Simulation summary

Compound; Symmetry; System; Functional; Result
(10-2)-oriented Magnéli phase V5O9 surface; -; terminated by a half layer of O, with 2 O and O beneath; r2SCAN; "mean surface energy 1.00 J/m²; mean tensile surface stress averaged over directions 1.0 N/m"
monoclinic CuNi(SO4)2; P21/c; -; r2SCAN+U; "field gradient Vzz (Cu) -17.1 ×10²¹ V/m²; field gradient's asymmetry (Cu) 0.06; quadrupole coupling size (Cu) 91.1 MHz; highest NQR line (Cu) 45.6 MHz; field gradient Vzz (Ni) -2.70 ×10²¹ V/m²; field gradient's asymmetry (Ni) 0.52"
Pd7Bi2Te2; C2/m; -; r2SCAN; "reflectance (450 nm) 48 %; reflectance (550 nm) 52 %; reflectance (633 nm) 54 %; reflectance (650 nm) 54 %"
Hf2Pb; I4/mmm; -; r2SCAN+SOC; volume 22 Å³ per atom
tetragonal Co2AgCu2; I4mm; -; PBEsol; "lattice constant a 2.629 Å; lattice constant c 17.49 Å; density 9.691 g/cm³; mean distance to the nearest neighbour 2.459 Å"
tetragonal SrMgTi2N4; P4mm; -; PET-OMat-S (machine-learned potential); energy of formation -1.2 eV per atom
triclinic Ni8SnAs2; P-1; -; r2SCAN; states at Fermi level with spin-orbit coupling 0.56 per eV per atom
monoclinic Cs3CdPu2S6; C2/m; -; r2SCAN+rVV10; "energy above hull 20 meV/atom; cohesive energy 4.09 eV/atom; density 5.71 g/cm³; formation energy with spin-orbit coupling -1.630 eV/atom"